First-principles data

Experimentally, CoAs3 (Im-3) has a band gap of 0.25 eV (thermal gap, approximate). With r²SCAN, we obtain for skutterudite CoAs3 (Im-3) a theoretical least direct gap of 0.18 eV. Calculations on PoTe2 (P-3m1, #164) with HSE06+D3 yield a theoretical least direct gap of 0.47 eV and a density of 7.99 g/cm³. With HSE06, we obtain for LaPuBr6 (R-3) a theoretical least direct gap of 3.43 eV. Calculations on Ba10N5ClF4 (R-3m, #166) with HSE06 yield a theoretical least direct gap of 1.89 eV and a theoretical band gap with spin-orbit coupling of 1.87 eV.